DFT results

crystal, space group, theory, result
Cs5AuO2Te, P4/mmm, HSE06, conventional cell volume 354.7 Å³; number of atoms in the cell 9
fluorite CdF₂, -, vdW-DF2, conventional cell volume 170.6 Å³; number of formula units Z 4
TaMnNi2, I-4m2, PBE, conventional cell volume (Z = 2) 103.8 Å³
hexagonal CuCNO, P6₃mc, MACE-MPA-0 (machine-learned potential), conventional cell volume 108.3 Å³; number of formula units Z 2; volume per atom 13.54 Å³